Computed values

Calculations on CuC₅N₂H₅I (P1̄, No. 2) with r²SCAN+rVV10 shifted to the HSE06 gap yield a refractive index at 589 nm (at 21° from a) of 1.90, a refractive index at 589 nm (at 33° from b) of 2.20 and a refractive index at 589 nm (at 28° from c) of 2.86.
With r²SCAN shifted to the HSE06 gap, we obtain for BaMg₂Zr₂O₇ (I4/mmm, No. 139) a refractive index at 589 nm (across c) of 1.99 and a refractive index at 589 nm (along c) of 1.96.